At the rev-vdW-DF2 level, LaRh2PtB (P4/mmm) shows a unit cell volume of 79.34 Å³ and a number of atoms in the cell of 5.
According to DFT-PBE, Co2NiSi6 (I4/mmm) has a unit cell volume of 232.9 Å³ and a number of atoms in the cell of 18.
At the revPBE+D3(BJ) level, Sb3Al3N2As4 (P3m1) shows a unit cell volume of 256.9 Å³ and a number of atoms in the cell of 12.
At the DFT-r2SCAN level, HfPdGa2 (Cmcm) shows a unit cell volume of 263.0 Å³ and a number of formula units Z of 4.
At the GFN1-xTB (tight binding) level, wurtzite Si0.5Ge0.5 (P6_3mc) shows a unit cell volume (4 atoms) of 92.63 Å³.
At the WC level, Na3InCl6 (R-3) shows a conventional cell volume (hexagonal axes) of 777.1 Å³, a number of formula units Z of 3 and a volume per atom of 25.90 Å³.
At the DFT-r2SCAN level, C14 TaCo2 (P6_3/mmc) shows a volume of the conventional unit cell (Z = 4) of 148.1 Å³ and a volume per atom of 12.34 Å³.
According to r²SCAN+rVV10, In2AlP3 (P-3m1) has a volume of the conventional unit cell (6 atoms) of 114.0 Å³.
At the AM05 level, LaLuN2 (P4/mmm) shows a cell volume V (4 atoms) of 63.68 Å³ and a volume per atom of 15.92 Å³.
At the r²SCAN+rVV10 level, NaLi2Sb (Fm-3m) shows a cell volume V (16 atoms) of 311.2 Å³.
At the DFT-r2SCAN level, LiSr3BiO6 (C2/c) shows a conventional cell volume (44 atoms) of 653.4 Å³.
According to DFT-r2SCAN, ZrWAlC (P-3m1) has a unit cell volume of 120.9 Å³, a number of formula units Z of 2 and a volume per atom of 15.12 Å³.